C6 La2 Rh3 Y1 (#5) / PBEsol+DMFT / electronic heat capacity coefficient 5.53 mJ/(mol K²)
Co1 In2 Ni1 Sb2 (#160) / PBEsol+DMFT / electronic heat capacity coefficient 5.838 mJ/(mol K²)
Co2 Ga1 La1 (#194) / PBEsol+DMFT / electronic heat capacity coefficient 20.668 mJ/(mol K²)
NbIrGa5 (P4/mmm), on the lattice of ZrIrGa5 / PBEsol+DMFT / electronic heat capacity coefficient 7.567 mJ/(mol K²)
MoGa2Al (I4/mmm) / PBEsol+DMFT / electronic heat capacity coefficient 10.068 mJ/(mol K²)
fct CoPt, +1% uniaxial deformation along [001] / PBEsol+DMFT / electronic heat capacity coefficient 37.50 mJ/(mol K²)
As1 Ni2 (111) surface (#225), slab thickness = 9.3 Å / PBEsol+DMFT / electronic heat capacity coefficient 7.317 mJ/(mol K²)
Al2 Ru3 Ta1 (110) surface (#123), slab thickness = 4.3 Å / PBEsol+DMFT / electronic heat capacity coefficient 23.760 mJ/(mol K²)
Co2 Ir3 Ru2 (100) surface (#12), slab thickness = 8.7 Å / PBEsol+DMFT / electronic heat capacity coefficient 52.325 mJ/(mol K²)
ordered Zr<sub>0.2</sub>Ti<sub>0.8</sub>N (#139) / PBEsol+DMFT / electronic heat capacity coefficient 2.412 mJ/(mol K²)
Sb1 Sn1 V2 (#51), 2/2 SL / PBEsol+DMFT / electronic heat capacity coefficient 10.324 mJ/(mol K²)
V8N (P42/mnm) / PBEsol+DMFT / electronic heat capacity coefficient 27.243 mJ/(mol K²)
Ba1 Ge1 P1 Rh2 (100) surface (#107), slab thickness = 4.0 Å / PBEsol+DMFT / electronic heat capacity coefficient 6.375 mJ/(mol K²)
Co2 Ni1 Si2 (#156) / PBEsol+DMFT / electronic heat capacity coefficient 39.580 mJ/(mol K²)
Co3 Ni1 (#187), at 8 GPa / PBEsol+DMFT / electronic heat capacity coefficient 49.08 mJ/(mol K²)
Hf1 O8 Ru1 W2 (010) surface (#35), slab thickness = 6.9 Å / PBEsol+DMFT / electronic heat capacity coefficient 44.60 mJ/(mol K²)
VP4, (001) film, about 8 Å thick, with Sb for the outermost P / PBEsol+DMFT / electronic heat capacity coefficient 6.405 mJ/(mol K²)
Pt3 Ru2 (#166) / PBEsol+DMFT / electronic heat capacity coefficient 13.450 mJ/(mol K²)
CoPtCu (P4mm), (110) surface, 5.7 Å film / PBEsol+DMFT / electronic heat capacity coefficient 75.03 mJ/(mol K²)
Mn2 N1 (#194), +3.6% biaxial (0001) strain at constant perpendicular cell length / PBEsol+DMFT / electronic heat capacity coefficient 11.400 mJ/(mol K²)
Gd1 Ni1 P2 (#129) / PBEsol+DMFT / electronic heat capacity coefficient 9.552 mJ/(mol K²)
Fe3 Se4 (#176) / PBEsol+DMFT / electronic heat capacity coefficient 63.581 mJ/(mol K²)
Heusler GdPd<sub>2</sub>In (110) surface, slab thickness = 7.1 Å / PBEsol+DMFT / electronic heat capacity coefficient 5.264 mJ/(mol K²)
Ir1 Ni1 Sn1 Zr1 (#160), +2.4% uniaxial deformation along [11-20] / PBEsol+DMFT / electronic heat capacity coefficient 10.268 mJ/(mol K²)
Mo1 P2 V1 (#194) / PBEsol+DMFT / electronic heat capacity coefficient 7.212 mJ/(mol K²)
Al3 Cr4 (#139), +0.8% (001) biaxial strain / PBEsol+DMFT / electronic heat capacity coefficient 32.823 mJ/(mol K²)
Bi1 Nb3 (#223) / PBEsol+DMFT / electronic heat capacity coefficient 3.392 mJ/(mol K²)
γ′-Ni<sub>4</sub>N, +1.2% (001) biaxial strain / PBEsol+DMFT / electronic heat capacity coefficient 28.260 mJ/(mol K²)
Sn1 Ta1 V2 (#63), -2.25% (001) biaxial strain / PBEsol+DMFT / electronic heat capacity coefficient 13.092 mJ/(mol K²)
Cr1 Ir5 (010) surface (#65), slab thickness = 17.0 Å / PBEsol+DMFT / electronic heat capacity coefficient 21.870 mJ/(mol K²)
TaRu7 (Fm-3m) / PBEsol+DMFT / electronic heat capacity coefficient 19.672 mJ/(mol K²)
TiAu2 (I4/mmm), (101) surface, 9.5 Å film / PBEsol+DMFT / electronic heat capacity coefficient 20.601 mJ/(mol K²)